According to DFT-r2SCAN, CdI2-type CoTe2 has a density of states within about 0.4 eV of the Fermi level of 0.464 states/eV per atom.

According to DFT-PBE, a hafnium atom occupying a tantalum lattice site in AlB2-type TaB2 (under +0.75% of biaxial strain in the (0001) plane, 1 in 8) has a density of states within about 0.4 eV of the Fermi level of 0.313 states/eV per atom.

According to DFT-PBEsol, Rh4Al3Zn (space group Im-3m) has a density of states within about 0.4 eV of the Fermi level of 0.190 states/eV per atom, a shear modulus (Hill average) of 112.9 GPa, a Young's modulus (Hill average) of 287.5 GPa, a highest zone-centre vibration of the computed cell of 339.4 cm⁻¹, an energy of mixing from RhZn and RhAl in the Pm-3m structure of -45.58 meV/atom and a Poisson's ratio (Hill average) of 0.274.

According to DFT-r2SCAN, Co3NiSi4 (space group R3) has a density of states within about 0.4 eV of the Fermi level of 0.328 states/eV per atom.

According to DFT-PBEsol, Co2NiRhAg4Cu8 (space group P4mm) has a density of states within about 0.4 eV of the Fermi level of 0.831 states/eV per atom, a spin polarisation near the Fermi level of -47.35 %, a largest spin moment on one atom of 1.530 μB and an energy of mixing from CoNiAg2Cu4 and CoRhAg2Cu4 in the P4/nmm structure of 3.052 meV/atom.

At the DFT-PBE level, B2 ScRu shows a density of states within about 0.4 eV of the Fermi level of 0.832 states/eV per atom.

According to DFT (LDA), a selenium atom occupying a bromine lattice site in Ru2PS2Br (space group P21) (1 in 4) (remark: doubtful) has a density of states within about 0.4 eV of the Fermi level of 0.277 states/eV per atom.

According to PBEsol+SOC, an ultrathin sheet of TaMoTe4 (remark: doubtful) has a density of states within about 0.4 eV of the Fermi level of 0.585 states/eV per atom.

According to LDA (VWN), an yttrium atom occupying a hafnium lattice site in Hf2CSn MAX phase (space group P63/mmc) (25% Y) has a density of states within about 0.4 eV of the Fermi level of 0.335 states/eV per atom.

According to DFT-r2SCAN, the neutral sulfur vacancy (4-fold site) in a sheet of NiGa2S4 (28-atom cell) has a density of states within about 0.4 eV of the Fermi level of 0.230 states/eV per atom, a spin polarisation near the Fermi level of 10.29 %, a net spin moment of the cell of 5.659 μB and a largest spin moment on one atom of 1.293 μB.

At the AM05 level, rock-salt SnAs (space group Fm-3m) (remark: doubtful) shows a density of states within about 0.4 eV of the Fermi level of 0.341 states/eV per atom.

According to DFT-PBE, an ultrathin sheet of HfSn2Te4SSe has a density of states within about 0.4 eV of the Fermi level of 0.291 states/eV per atom.

According to DFT-PBE, CuGaGe2O6 (space group R3) has a density of states within about 0.4 eV of the Fermi level of 0.112 states/eV per atom.

At the DFT-PBE level, a molybdenum atom occupying a tungsten lattice site in TiWRh2 (space group P4/mmm) (25% Mo) shows a density of states within about 0.4 eV of the Fermi level of 0.882 states/eV per atom.

According to PBE+D3(BJ), As substituting for S (site 4 of 4) in MoReS2Se2 (space group P1) (1 in 8) has a density of states within about 0.4 eV of the Fermi level of 0.331 states/eV per atom.

According to DFT (LDA), TaNbS4 (space group P2/m) has a density of states within about 0.4 eV of the Fermi level of 0.506 states/eV per atom.

At the DFT (LDA) level, Mg4TlAg3 (space group Im-3m) shows a density of states within about 0.4 eV of the Fermi level of 0.265 states/eV per atom and an energy of mixing from MgTl and MgAg in the Pm-3m structure of 33.32 meV/atom.

According to DFT-PBE, a nitrogen atom occupying an oxygen lattice site (site 1 of 4) in BeCu3O4 (space group P3m1) (25% N) has a density of states within about 0.4 eV of the Fermi level of 0.598 states/eV per atom.

According to WC, Zr3ScRu4 (space group Im-3m) has a density of states within about 0.4 eV of the Fermi level of 0.314 states/eV per atom.

According to DFT-r2SCAN, HfZr2NbO8 (space group P-4m2) (-0.75% biaxial strain in the (001) plane) (remark: doubtful: the average over energy may be far from the value at the Fermi level itself, and can even change the other way) has a density of states within about 0.4 eV of the Fermi level of 0.254 states/eV per atom.

At the DFT-PBE level, SrFeCO2 (space group P4/mmm) shows a density of states within about 0.4 eV of the Fermi level of 0.433 states/eV per atom, a spin polarisation near the Fermi level of -21.33 % and a largest spin moment on one atom of 2.009 μB.

According to DFT-PBEsol, Pt (space group Fm-3m) (remark: doubtful) has a density of states within about 0.4 eV of the Fermi level of 1.499 states/eV per atom.

According to DFT-PBE, Ta2NbN3 (space group P-62m) has a density of states within about 0.4 eV of the Fermi level of 0.108 states/eV per atom.

At the DFT-PBE level, rocksalt InN (space group Fm-3m) (remark: doubtful) shows a density of states within about 0.4 eV of the Fermi level of 0.028 states/eV per atom.

At the DFT-PBEsol level, ZrTaC2 (space group P4/mmm) (remark: doubtful) shows a density of states within about 0.4 eV of the Fermi level of 0.286 states/eV per atom and an energy of mixing from ZrC and TaC in the Fm-3m structure of -6.027 meV/atom.

According to DFT-r2SCAN, KFe2S3 (space group Cmcm) (remark: doubtful) has a density of states within about 0.4 eV of the Fermi level of 0.578 states/eV per atom.

According to DFT-PBEsol, B2 RhAl has a density of states within about 0.4 eV of the Fermi level of 0.282 states/eV per atom, a shear modulus (Hill average) of 107.5 GPa, a Young's modulus (Hill average) of 276.0 GPa, an elastic constant C11 of 336.6 GPa, an elastic constant C12 of 151.2 GPa and an elastic constant C44 of 118.6 GPa.

According to DFT-PBEsol, a neutral Co-on-Si antisite (8-fold site) in Co3SeSi2S (space group R3m) (28-atom cell) has a density of states within about 0.4 eV of the Fermi level of 0.621 states/eV per atom, a spin polarisation near the Fermi level of -4.00 %, a net spin moment of the cell of 2.574 μB and a largest spin moment on one atom of 1.348 μB.

According to DFT-r2SCAN, a nitrogen atom occupying an oxygen lattice site (6-fold site) in BaCuO2 (space group Cmcm) (6.25% N) has a density of states within about 0.4 eV of the Fermi level of 0.272 states/eV per atom.

At the DFT (LDA) level, Nb2W2SSe7 (space group P3m1) (at 8 GPa) shows a density of states within about 0.4 eV of the Fermi level of 0.386 states/eV per atom.

At the DFT (LDA) level, a neutral C interstitial in YPtCd (space group I4mm) (27-atom cell) shows a density of states within about 0.4 eV of the Fermi level of 0.343 states/eV per atom.

According to DFT-r2SCAN, MoWSi2C4 (space group P3m1) (1 + 1 superlattice) has a density of states within about 0.4 eV of the Fermi level of 0.391 states/eV per atom.